DFT results

Crystal & Symmetry & System & Theory & Work function [eV] \\
\hline
intermetallic Sr$_2$MgPt$_4$Sn$_3$(001) & P$\bar{4}$m2 & top layer Sn, then 2 Pt & r2SCAN & 4.31 \\
Ca6IrAg5 & Cmmm & (100) surface, 7.6 Å film & PBEsol & 3.00 \\
antiperovskite Mn$_3$RhN(111) & - & top layer N, then Mn$_3$Rh & r2SCAN & 5.22 \\
Heusler ScPd$_2$Al(331) & Fm$\bar{3}$m & - & r2SCAN & 3.67 \\
molybdenum chromium ruthenium nitride (Mo$_2$CrRuN$_4$) & P3m1 & (11$\bar{2}$0) surface, 7.0 Å thick film & LDA & 4.54 \\
tantalum ruthenium boride (Ta$_7$Ru$_6$B$_8$) & P6/m & (11$\bar{2}$0) surface & r2SCAN & 4.71 \\
Mg2Pd3Sb & P-3m1 & (10-10) surface, 3.9 Å film & LDA & 3.94 \\
gadolinium ruthenium germanide (GdRu$_2$Ge$_2$) & I4/mmm & (001) surface, top layer Gd, then Ge & r2SCAN & 2.46 \\
titanium niobium boride (TiNb$_2$B$_4$) & Immm & (010) surface & r2SCAN & 4.04 \\
Y2RuCu & Fm-3m & (111) surface & r2SCAN & 3.06 \\
Pr2CdSi2 & P4/mbm & (211) surface & r2SCAN & 3.45 \\
intermetallic ScHfZn$_2$ & - & slab model of the (110) surface, approximately 9 Å thick, with Y on the outermost Hf sites & BEEF-vdW & 3.58 \\
molybdenum arsenide (Mo$_2$As$_3$) & P2$_1$/m & (001) surface, 8.6 Å thick film & TM & 4.79 \\
Sc$_5$SeS$_4$(011) & Immm & top layer a half layer of Se, then Sc & r2SCAN & 3.32 \\
VWCoNiB2 & Pmn21 & (120) surface, no spin & r2SCAN & 4.96 \\
lanthanum rhodium silicide (LaRh$_2$Si$_2$) & I4/mmm & (001) surface, top layer La, then Si & r2SCAN & 2.47 \\
Pd2Au3 & Cmcm & (010) surface & r2SCAN & 5.22 \\
skutterudite rhodium triarsenide(211) & - & top layer As, then 2 Rh & r2SCAN & 4.65 \\
A15 V3Ge & Pm-3n & (100) surface & r2SCAN & 3.83 \\
Ge9Sb2 & Pmma & (001) surface & r2SCAN & 4.35 \\
intermetallic MgHf$_2$In$_3$(110) & Cmmm & top layer a half layer of In, then In and Hf & r2SCAN & 4.30 \\
intermetallic Ti$_2$Mo$_6$Al(001) & C2/m & 9.6 Å thick film & v2-sregTM & 3.71 \\
intermetallic V$_6$CoGa(111) & Pm$\bar{3}$ & top layer Ga, then 3 V & r2SCAN & 4.16 \\
ZrTi3Cu2 & P4mm & (101) surface, ending in 2 Ti over ZrTi & r2SCAN & 3.67 \\